{"compound": "InMgDy", "space_group": "P-62m", "method": "r2SCAN", "unscreened free-carrier plasma energy ħω_p [eV]": 1.77, "minimum unscreened plasma energy over polarizations [eV]": 1.41, "first (lowest) plasmon energy [eV]": 12.24, "−ε′/ε″ (633 nm)": 0.18, "total solar absorptance of an opaque surface [%]": 40, "daylight transmission at 10 nm thickness [%]": 19}
{"compound": "Nb2P3O12", "space_group": "C2/c", "method": "r2SCAN", "Im ε_inter at ħω = 0.5 eV": 8.2, "Im ε_inter at ħω = 0.75 eV": 1.8, "Im ε_inter at ħω = 1 eV": 1.0, "Im ε_inter at ħω = 1.25 eV": 0.04, "Im ε_inter at ħω = 1.5 eV": 0.00, "Im ε_inter at ħω = 2 eV": 0.00}